{"formula": "SnNbF7", "sg": "P21/m", "case": "conduction-band electrons", "xc": "HSE06 with spin–orbit coupling", "remark": "The electrons are so heavy that they may hop rather than move in bands, which the calculation assumes", "Seebeck coefficient at 300 K (doping 1e+18 per cm³) [μV/K]": -736, "Seebeck coefficient at 300 K (doping 1e+19 per cm³) [μV/K]": -538, "Seebeck coefficient at 300 K (doping 1e+20 per cm³) [μV/K]": -341, "Seebeck coefficient at 300 K (doping 1e+21 per cm³) [μV/K]": -159}
{"formula": "YbPdGa2", "sg": "Cmcm", "xc": "DFT (r2SCAN)", "highest mode slope [cm-1/GPa]": 4.4, "highest mode Gruneisen parameter": 1.85, "least Gruneisen parameter of modes from 50 cm-1": 1.5, "bulk modulus [GPa]": 89}
{"formula": "BaSrAuAs(110) surface", "sg": "F-43m", "case": "terminated by BaSrAuAs over BaSrAuAs", "xc": "r2SCAN+rVV10", "tensile surface stress averaged over directions [N/m]": 0.9}
{"formula": "Rb2Sc2PaS6", "sg": "C2/m", "xc": "r2SCAN+rVV10", "other spins edge below the valence band top [eV]": 2.23, "other spins edge above the conduction band bottom [eV]": 0.09}
{"formula": "PtSi", "sg": "I4/mcm", "xc": "DFT (r2SCAN)", "phonon-limited resistivity at 300 K [μΩ cm]": 20.0, "expt.": "PtSi (Pnma): resistivity 30 μΩ cm"}
{"formula": "Mg2P2Se6", "sg": "R-3", "case": "substitutional antimony on the selenium site (Sb_Se)", "xc": "r2SCAN+rVV10 with HSE06 band edges", "transition level below conduction band (+1/0) [eV]": 2.34, "transition level above valence band (0/-1) [eV]": 1.47, "transition level below conduction band (0/-1) [eV]": 1.54}
{"formula": "LuScZrO5", "sg": "Cmc21", "case": "neutral Lu vacancy, 32-atom cell", "xc": "WC", "net spin moment of the cell [μB]": 3, "largest spin moment on one atom [μB]": 0.708}
{"formula": "GeV3O9", "sg": "C2/c", "xc": "r2SCANh", "volume [Å³ per atom]": 14.5}
{"formula": "Ti5WZn4", "sg": "P4/mmm", "xc": "DFT (r2SCAN)", "remark": "metallic, and in good metals electrons carry most of the heat", "bulk over shear modulus": 2.11, "longitudinal sound speed [km/s]": 5.33, "transverse sound speed [km/s]": 2.87, "mean sound speed [km/s]": 3.21, "Debye temperature [K]": 382, "minimum lattice thermal conductivity [W/(m K)]": 0.99}
{"formula": "Y5ScN6", "sg": "C2/m", "case": "substitutional carbon on the nitrogen site (C_N), Wyckoff 8j, x = 0.24, y = 0.34, z = 0.75", "xc": "r2SCAN with HSE06 band edges", "unpaired electrons (charge +3)": 0.00, "unpaired electrons (charge +1)": 2, "unpaired electrons (charge 0)": 1, "unpaired electrons (charge -1)": 0.00}
{"formula": "alpha-cristobalite gallium phosphate", "case": "conduction-band electrons", "xc": "HSE06 with spin–orbit coupling", "Seebeck coefficient at 900 K (doping 1e+18 per cm³) [μV/K]": -553, "Seebeck coefficient at 900 K (doping 1e+19 per cm³) [μV/K]": -356, "Seebeck coefficient at 900 K (doping 1e+20 per cm³) [μV/K]": -171}
{"formula": "Ga5AlAs3Sb3", "sg": "Pm", "case": "neutral aluminum-on-gallium antisite (Al_Ga) (site 5 of 5), 24-atom supercell, referenced to the pure elements", "xc": "DFT (LDA)", "remark": "doubtful: it includes the strain energy of another functional's geometry", "formation energy [eV]": -0.20}
{"formula": "CuCoP2O7", "sg": "P1", "xc": "r2SCAN+U and HSE06", "remark": "signs depend on the cell's orientation", "piezoelectric stress coefficient (e31) [C/m²]": 0.28, "piezoelectric stress coefficient (e32) [C/m²]": -0.95, "piezoelectric stress coefficient (e33) [C/m²]": 0.80, "piezoelectric stress coefficient (e34) [C/m²]": -0.01, "piezoelectric stress coefficient (e35) [C/m²]": 0.10, "piezoelectric stress coefficient (e36) [C/m²]": -0.71}
{"formula": "ZrTa(PO4)3", "sg": "R3c", "xc": "DFT (r2SCAN)", "remark": "signs depend on the cell's orientation", "ions' part of the Pockels coefficient (r33) [pm/V]": 0.64, "ions' part of the Pockels coefficient (r22) [pm/V]": -0.17, "ions' part of the Pockels coefficient (r13) [pm/V]": -0.05, "ions' part of the Pockels coefficient (r51) [pm/V]": 0.18}
{"formula": "LiTlPdF6", "sg": "P42nm", "xc": "DFT (r2SCAN)", "electron effective mass [electron masses]": 0.73}
{"formula": "BiCu2InSe4", "sg": "I-42m", "xc": "r2SCAN and r2SCAN+rVV10", "static dielectric constant": 15.5}
{"formula": "ClF3", "sg": "Cmc21", "xc": "HSE06+BSE", "binding energy of the lowest direct exciton [eV]": 3.463, "energy of the lowest bright exciton [eV]": 3.186}
{"formula": "Zr2FePdSb2", "sg": "I-42d", "case": "at 300 K", "xc": "DFT (r2SCAN)", "median free path (heat carriers) [nm]": 51, "median speed (heat carriers) [km/s]": 2.7, "median lifetime (heat carriers) [ps]": 17}
{"formula": "KLi2LaBr6", "sg": "R3", "xc": "r2SCAN+rVV10", "energy above hull [meV/atom]": 65, "cohesive energy [eV/atom]": 3.69, "density [g/cm³]": 3.79}
{"formula": "MgCo2Sn", "sg": "Fm-3m", "case": "double counting: fixed, bands: pbesol, kelvin: 600", "xc": "PBEsol+DMFT at 600 K with a fixed double counting, paramagnetic", "paramagnet's gap by DMFT [eV]": 0.0, "mass enhancement by DMFT": 1.73, "electronic heat capacity coefficient γ by DMFT, per formula unit [mJ/(mol K²)]": 10.9, "paramagnet's largest lasting local moment along one axis by DMFT [μB]": 0.31, "largest instantaneous local moment along one axis by DMFT [μB]": 1.37}
{"formula": "I-42d MgGeP2(001) on F-43m ZnSe(100)", "xc": "hybrid DFT (HSE06)", "remark": "not checked against measurements", "valence offset (film less substrate) [eV]": -0.04, "conduction offset (film less substrate) [eV]": -0.31}
{"formula": "Pd2ScF8", "sg": "C2/m", "xc": "DFT (r2SCAN)", "nearest neighbours (Pd–F) [Å]": 1.94, "nearest neighbours (Sc–F) [Å]": 2.01}
{"formula": "MgSc2HfN4", "sg": "P2/m", "xc": "r2SCAN with spin–orbit coupling", "remark": "The undoped crystal's own electrons and holes change the coefficient by 10 μV/K or more up to 10¹⁸ per cm³ at 300 K, up to 10²⁰ at 600 K and up to 10²⁰ at 900 K, and the second set's often at heavier doping and lower temperature too. Those values, of which some even have their sign reversed, hang on the gap, and on giving electrons and holes the same relaxation time. r2SCAN usually makes a gap too narrow. HSE06 gives these bands a gap of 0.72 eV", "undoped Seebeck coefficient with scattering by density of states (300 K) [μV/K]": -253, "undoped Seebeck coefficient with scattering by density of states (600 K) [μV/K]": -187, "undoped Seebeck coefficient with scattering by density of states (900 K) [μV/K]": -156}
{"formula": "Ta8N", "sg": "P42/mnm", "xc": "HISS", "calculated band gap [eV]": 0.00}
{"formula": "langasite-type La3Ga5SnO14", "xc": "DFT (r2SCAN)", "formation energy [eV per atom]": -2.65}
{"formula": "barium tungstate-II", "case": "substitutional carbon on the oxygen site (C_O), 4e (0.22, 0.73, 0.55)", "xc": "hybrid DFT (HSE06)", "remark": "further charges may be stable", "transition level above valence band (+4/+2) [eV]": 2.69, "transition level below conduction band (+4/+2) [eV]": 2.44, "transition level above valence band (+2/+1) [eV]": 2.73, "transition level below conduction band (+2/+1) [eV]": 2.40, "transition level above valence band (+1/0) [eV]": 3.24, "transition level below conduction band (+1/0) [eV]": 1.89}
{"formula": "Sc2GeTe4", "sg": "C2/m", "case": "substitutional arsenic on the tellurium site (As_Te)", "xc": "a hydrogen-like model (on r2SCAN+rVV10's band mass)", "remark": "a hydrogen-like estimate", "defect's acceptor level, above the valence-band top [eV]": 0.00, "defect's deepest level, from the nearer band edge [eV]": 0.00}
{"formula": "Ba2AgSbO6", "sg": "I4/m", "case": "+2.4% uniaxial strain along [001], other dimensions held", "xc": "hybrid DFT (HSE06)", "electron effective mass [electron masses]": 4.24}
{"formula": "a-Se-Ge (17 at.% Ge, balance Se)", "xc": "r2SCAN with HSE06's shift", "remark": "a learned potential made the glass", "refractive index at 1550 nm": 2.470}
{"formula": "Ba2CuAu3Al4", "sg": "P-4m2", "xc": "DFT (r2SCAN)", "mean Bader basin volume (Ba) [Å³]": 25.2, "mean Bader basin volume (Cu) [Å³]": 21.6, "mean Bader basin volume (Au) [Å³]": 34.2, "mean Bader basin volume (Al) [Å³]": 12.0}
{"formula": "In3Ga4P6As", "sg": "R3m", "xc": "DFT-PBEsol", "lowest optical phonon at the zone centre (negative if imaginary) [cm⁻¹]": 34.12}
{"formula": "kesterite-type CZTSe", "case": "valence-band holes", "xc": "r2SCAN with spin–orbit coupling", "remark": "The undoped crystal's own electrons and holes change the coefficient by 10 μV/K or more up to 10¹⁹ per cm³ at 300 K, up to 10²⁰ at 600 K and up to 10²⁰ at 900 K, and the second set's often at heavier doping and lower temperature too. Those values, of which some even have their sign reversed, hang on the gap, and on giving electrons and holes the same relaxation time. r2SCAN usually makes a gap too narrow. HSE06 gives these bands a gap of 0.75 eV", "highest power factor over relaxation time (300 K) [×10¹⁰ W/(m K² s)]": 14, "highest power factor over relaxation time (600 K) [×10¹⁰ W/(m K² s)]": 42, "highest power factor over relaxation time (900 K) [×10¹⁰ W/(m K² s)]": 68}